Calculated properties

K2InNpCl6 (potassium indium neptunium chloride) (space group C2/m) by r2SCAN+rVV10 -> unit cell volume 662.4 Å³, number of atoms in the cell 20, volume per atom 33.12 Å³